Simulation summary

r2SCAN+U+rVV10 predicts that MnIn<sub>6</sub>Cl<sub>8</sub> (R-3) has a unit-cell volume (hexagonal axes) of 1294 Å³, a number of formula units Z of 3 and a volume per atom of 28.75 Å³.
PET-OMat-S (machine-learned potential) predicts that ZrCuGeAs (P4/nmm) has a unit cell volume (Z = 2) of 134.5 Å³.
PBEsol predicts that Hf<sub>2</sub>NbVN<sub>4</sub> (C2/m) has a volume of the unit cell of 168.2 Å³ and a number of formula units Z of 2.
PET-OMat-S (machine-learned potential) predicts that Ru<sub>2</sub>Co (P-6m2) has a cell volume (6 atoms) of 77.07 Å³.
rVV10 gives C11H24Cl6In2Te2 (P-1) a unit cell volume of 1192 Å³ and a number of atoms in the cell of 90.
vdW-DF-cx gives C15 Laves phase CeIr<sub>2</sub> a cell volume V (Z = 8) of 429.4 Å³.
HSE06 gives CdSiN<sub>2</sub> (I-42d) a unit cell volume (Z = 4) of 188.0 Å³.
r2SCAN+SOC predicts that Ca<sub>2</sub>SeF<sub>2</sub> (Fmmm) has a unit cell volume (Z = 4) of 349.5 Å³ and a volume per atom of 17.48 Å³.
PBEsol+D3(BJ) gives ScGaO<sub>3</sub> (R32) a volume of the conventional unit cell (hexagonal axes, Z = 6) of 314.0 Å³ and a volume per atom of 10.47 Å³.
PBE gives tetragonal yttrium oxychloride a unit-cell volume (Z = 2) of 103.2 Å³ and a volume per atom of 17.21 Å³.
PW91 gives rock-salt yttrium monosulfide a volume of the unit cell of 169.2 Å³ and a number of formula units Z of 4.
PBE gives PbBeSiO<sub>4</sub> (P6<sub>3</sub>) a unit cell volume of 182.1 Å³ and a number of formula units Z of 2.
r2SCAN+rVV10 gives IrNi (Pmmn) a unit-cell volume (4 atoms) of 49.46 Å³.
SOGGA gives Fr5BrClI3 (Cm) a conventional cell volume of 1059 Å³, a number of formula units Z of 2 and a volume per atom of 52.95 Å³.
SevenNet-l3i5 (machine-learned potential) gives Nb<sub>3</sub>Ti<sub>4</sub>Ge<sub>4</sub> (Immm) a unit cell volume (Z = 2) of 375.4 Å³.
HSE12s predicts that LuRuSn (P4/nmm) has a unit-cell volume of 131.3 Å³ and a number of atoms in the cell of 6.
r²SCAN gives HfAgSn2 (P4/mmm) a unit-cell volume of 94.44 Å³ and a number of atoms in the cell of 4.
PBEsol gives ordered Zn<sub>0.375</sub>Cd<sub>0.625</sub>Te (P1) a cell volume of 597.6 Å³ and a number of atoms in the cell of 16.
PET-MAD-S 1.6 (machine-learned potential) gives half-Heusler yttrium palladium bismuthide a unit cell volume of 298.7 Å³, a number of atoms in the cell of 12 and a volume per atom of 24.89 Å³.
r²SCAN predicts that Ca<sub>2</sub>RuIrO<sub>6</sub> (C2/m) has a conventional cell volume (20 atoms) of 224.6 Å³ and a volume per atom of 11.23 Å³.
r2SCAN+rVV10 predicts that Cs<sub>2</sub>MgCl<sub>4</sub> (Pnma) has a unit cell volume (Z = 4) of 930.4 Å³ and a volume per atom of 33.23 Å³.
r2SCAN+SOC predicts that InPS<sub>3</sub> (Immm) has a unit-cell volume (Z = 4) of 497.5 Å³.
LDA gives SrAl (Cmcm) a volume of the unit cell (8 atoms) of 250.5 Å³.
HSE06 gives Ca3SeC3 (Cmmm) a unit cell volume (14 atoms) of 295.0 Å³.